With DFT (PBEsol), we obtain for CsKLi2TiSe4 (P2) a unit cell volume (Z = 1) of 254.1 Å³.
Calculations on monoclinic BeCd$_{5}$S$_{5}$Se (No. 8) with DFT (PBEsol) yield a unit cell volume (Z = 2) of 558.6 Å³.
With DFT (PBEsol), we obtain for Rb₂TaNbO₆ (Fm3̄m) a unit cell volume of 522.4 Å³ and a number of formula units Z of 4.
Calculations on orthorhombic HHgOF (No. 31) with SevenNet-0 (machine-learned potential) yield a unit cell volume (Z = 2) of 103.1 Å³ and a volume per atom of 12.89 Å³.
With DFT-LDA, we obtain for rock-salt tin selenide (No. 225) a unit cell volume (Z = 4) of 211.0 Å³.
With HSE06 hybrid DFT, we obtain for tetragonal B$_{5}$N$_{4}$P (No. 119) a unit cell volume of 136.4 Å³ and a number of formula units Z of 2.
Calculations on monoclinic Zn$_{2}$AgCu$_{3}$Ge$_{2}$Se$_{8}$ (No. 5) with DFT (PBEsol) yield a unit cell volume (Z = 2) of 708.8 Å³ and a volume per atom of 22.15 Å³.
With r2SCAN meta-GGA, we obtain for cubic PdNi$_{7}$ (No. 225) a unit cell volume of 358.1 Å³ and a number of formula units Z of 4.